Simulation summary

compound  space group  functional  result
AcKTe2  R-3m  r2SCAN+rVV10  conventional cell volume (hexagonal axes) 488.8 Å³; number of formula units Z 3
NbLi4O5  P-1  r2SCAN  cell volume (20 atoms) 186.0 Å³
KCu2AsS3  P-1  r2SCAN  cell volume 577.1 Å³; number of formula units Z 4
ordered Ga0.8Al0.2Sb  Imm2  PBE  cell volume 601.3 Å³; number of atoms in the cell 20
Mo2W  Fmmm  MACE-MPA-0 (machine-learned potential)  unit cell volume (12 atoms) 189.6 Å³
AlY2ScN4  P2/m  r2SCAN  volume of the unit cell 98.42 Å³; number of formula units Z 1; volume per atom 12.30 Å³
CuLaMgP2  P3m1  PBEsol  volume of the conventional unit cell 99.88 Å³; number of atoms in the cell 5; volume per atom 19.98 Å³
AlB2-type MgB2  P6/mmm  r2SCAN  conventional cell volume (Z = 1) 28.65 Å³